## Os (0001) in contact with rutile-structured RuO2 (100)
r2SCAN+rVV10 results
work of separation: 2.60 J/m²
work of adhesion (at most twice the metal's surface energy): 2.60 J/m²
contact angle: 107 degrees
spacing: 1.65 Å

## wurtzite ZnO (P63mc), Cu on Zn's site next to Sn on Zn's site
HSE06 hybrid DFT results
binding energy (positive if they attract) (Fermi level at the valence band's top): -0.01 eV
binding energy (positive if they attract) (Fermi level at mid-gap): 0.18 eV
binding energy (positive if they attract) (Fermi level at the conduction band's bottom): 0.71 eV
binding energy (positive if they attract) (between neutral defects): 0.71 eV

## C31H26N2O4S2 (P1)
r2SCAN+rVV10 results
electrons per atom (filled shells, C 2p): 2.7
band centre from the valence band top (filled shells, C 2p): -5.33 eV
electrons per atom (filled shells, H 1s): 0.7
band centre from the valence band top (filled shells, H 1s): -5.73 eV
electrons per atom (filled shells, O 2p): 4.5
band centre from the valence band top (filled shells, O 2p): -4.46 eV

## MnCe3K4Se8 (R-3m)
r2SCAN+rVV10 results
magnetisation: 0.17 T
spin polarisation at Fermi level: 100 %